Sr2HgIn3 (space group Cm)
functional: r²SCAN
G: 26 GPa
modulus of elasticity in tension: 65 GPa

PdPtZn3Sn2 (space group P6_3/mmc, No. 194)
functional: r²SCAN
G: 39.0 GPa
modulus of elasticity in tension: 105 GPa
Poisson's ratio (μ): 0.35
mass density: 9.61 g/cm³
bulk modulus of elasticity: 114 GPa
universal anisotropy factor AU: 0.23